Calculated properties

trigonal OsP2RhSr [P3221, trigonal] by PBEsol, quasi-harmonic to first order, at constant pressure, with the electrons' part, if any => constant-pressure heat capacity at 300 K calculated with PBEsol 113.5 J/(mol K)